First-principles data

DFT (PBEsol) gives hcp Sc (P63/mmc) a unit cell volume of 47.27 Å³, a number of atoms in the cell of 2 and a volume per atom of 23.63 Å³.
DFT (PBEsol) gives FeNi4 (I4/m) a unit cell volume of 105.4 Å³ and a number of atoms in the cell of 10.
PET-OMat-S+D3(BJ) (machine-learned potential) gives La2S2Se (Immm) a cell volume of 324.0 Å³ and a number of formula units Z of 2.
HSE12 predicts that AlFeMnMo (F-43m) has a cell volume of 192.7 Å³ and a number of formula units Z of 4.
DFT (PBE) gives GaInN3Y (Cc) a volume of the conventional unit cell of 361.5 Å³ and a number of formula units Z of 4.
PBE+U gives Cr2Ni3O8 (Cmce) a unit-cell volume of 567.3 Å³ and a number of atoms in the cell of 52.
vdW-DF2 predicts that Pd3Ti2V4 (Fmm2) has a volume of the conventional unit cell (Z = 4) of 568.8 Å³.
TM predicts that SiTaV (P4/nmm) has a unit cell volume of 92.08 Å³ and a number of atoms in the cell of 6.
DFT (r2SCAN) predicts that CuSc (Cmcm) has a volume of the unit cell of 140.2 Å³, a number of atoms in the cell of 8 and a volume per atom of 17.52 Å³.
hybrid DFT (HSE06) gives Ta2NbMo5 (I4/mmm) a cell volume V of 259.2 Å³ and a number of formula units Z of 2.
PET-OMat-S (machine-learned potential) predicts that Fe4CoNiB4 (C2/m) has a unit cell volume of 174.1 Å³, a number of atoms in the cell of 20 and a volume per atom of 8.706 Å³.
PET-OMAD-S (machine-learned potential) gives BiGa2InP2 (P3m1) a volume of the unit cell of 152.2 Å³ and a number of atoms in the cell of 6.
SevenNet-l3i5+D3(BJ) (machine-learned potential) predicts that C2I6La6Si (C2/m) has a volume of the unit cell (Z = 2) of 966.0 Å³.
DFT (r2SCAN) predicts that Be2Os (P63/mmc) has a cell volume of 114.8 Å³ and a number of atoms in the cell of 12.
r2SCAN+rVV10 predicts that AsTe3Y4 (Cmmm) has a unit-cell volume (Z = 2) of 447.0 Å³.
DFT (r2SCAN) gives cubic F2Pb a unit-cell volume (Z = 4) of 207.6 Å³.
r2SCAN+rVV10 predicts that Fe5Ni (Cmmm) has a unit cell volume of 138.0 Å³ and a number of atoms in the cell of 12.
DFT (PBEsol) predicts that Ba2CaSr (Pmmm) has a unit cell volume of 204.5 Å³, a number of atoms in the cell of 4 and a volume per atom of 51.12 Å³.
PBE0 gives Cs3CuF12Pb4 (P2/m) a unit cell volume of 458.6 Å³, a number of formula units Z of 1 and a volume per atom of 22.93 Å³.
DFT (r2SCAN) predicts that BiNaSe2 (P4/mmm) has a volume of the conventional unit cell (Z = 1) of 103.0 Å³ and a volume per atom of 25.75 Å³.
DFT (LDA) predicts that FeN (I4/mmm) has a unit cell volume of 30.67 Å³ and a number of formula units Z of 2.
DFT (r2SCAN) gives ZnHfN2 (P63mc) a cell volume V (8 atoms) of 96.48 Å³ and a volume per atom of 12.06 Å³.
DFT (r2SCAN) predicts that AuC3Ti4 (P63/mmc) has a cell volume V of 192.6 Å³ and a number of formula units Z of 2.
rigid-ion Morse (force field) gives CaZnO2 (I41/amd) a cell volume of 185.2 Å³, a number of formula units Z of 4 and a volume per atom of 11.57 Å³.